First-principles data

When p-type conduction in strontium zinc tantalate in P-3m1 is calculated with r²SCAN + SOC, the peak thermoelectric power factor per relaxation time at room temperature is 51 ×10¹⁰ W/(m K² s), the peak thermoelectric power factor per relaxation time at 600 K is 95 ×10¹⁰ W/(m K² s) and the peak thermoelectric power factor per relaxation time at 900 K is 110 ×10¹⁰ W/(m K² s).

We ran r²SCAN on potassium nickel(IV) periodate in P312 (temperature: 300 K) and found that its lattice thermal conductivity is 9.1 W/m·K, its kL (no isotope scattering) is 9.2 W/m·K, its lattice thermal conductivity at a grain size of 100 nm is 6.5 W/m·K, its lattice thermal diffusivity is 4.4 mm²/s, its CV/V is 2.08 MJ/(m³ K) and its mode-heat-capacity-weighted average anharmonic linewidth as a percentage of frequency is 0.97.

When YFeCoGe2 in I-4m2 is calculated with r²SCAN, the convex hull distance ΔE_hull is 45 meV per atom, the cohesive energy is 4.73 eV atom⁻¹ and the ρ is 7.06 g/cm3.

We ran r²SCAN on zirconium nitride fluoride in P21/c and found that its largest eigenvalue of κ_lat (r2SCAN, phonon BTE, T = 300 K) is 9.22 W/m·K.

When ordered In0.5Al0.5P in P-4m2 (temperature: 300) is calculated with Boltzmann equation in r²SCAN+rVV10, the average κ_lat (r2SCAN+vdW, 300 K) is 37.6 W/m·K, the minimum over directions of the lattice thermal conductivity κl at room temperature from r2SCAN Boltzmann transport is 28.95 W/m·K, the highest-to-lowest directional ratio of lattice thermal conductivity κl at room temperature obtained by solving the BTE with r2SCAN force constants is 1.45, the mean relative spectral width of the phonon modes at room temperature from Boltzmann transport theory at the r²SCAN level is 0.57 % and the r2SCAN BTE coherent share of κ_lat at room temperature is 0.20 %.

We ran r²SCAN on Sc3InS6 in C2 and found that its magnetization M is 0.00 μB per atom.

When HfTiV4Mo2N4 in Pmn21 (superlattice with a 2 + 2 repeat) is calculated with r²SCAN, the mean atomic volume is 11.6 Å³ per atom.

When CsLiPaTe3 in P21/m is calculated with r²SCAN+rVV10, the size of the spin moment per protactinium atom with spin-orbit interaction included is 0.95 μ_B.